First-principles data

## P4/nmm BaZrN2(001) on Ima2 Ba2In2O5(100)
r2SCAN+rVV10 with HSE06 band edges results
valence offset (film less substrate): 2.12 eV
conduction offset (film less substrate): 1.93 eV

## TiP-type HfAs in P63/mmc
PBEsol with spin–orbit coupling results
resistivity rise at 300 K: 0.36 % per K
resistivity at 77 K: 7.0 μΩ cm
resistivity of 8nm wire along best of three axes at 300 K: 63 μΩ cm
current weighted mean free path at 300 K: 9.7 nm
Drude lifetime at 300 K: 19 fs
electronic thermal conductivity by Wiedemann Franz at 300 K: 18 W/(m K)